Calculated properties

When trigonal Lu2CI2 in P-3m1 is calculated with DD-r2SCANH with spin-orbit coupling, the difference between the lowest direct and fundamental band gaps (E_dir − E_g) in DD-r2SCANH is 0.95 eV.

When tetragonal RbIn4Br5 in P4/mmm is calculated with r2SCAN, the lowest hole effective mass in any crystal direction is 0.45 m0, the effective hole mass m_h* along the direction of largest mass is 4.43 m0, the m*_DOS,h is 1.10 m0, the energy separation between the highest and second-highest valence bands at the VBM k-point is 0.59 eV, the smallest separation ΔE_min to the next band for near-edge hole states is 0.39 eV and the energy separation between the VBM and the opposite-spin valence band edge is 0.00 eV.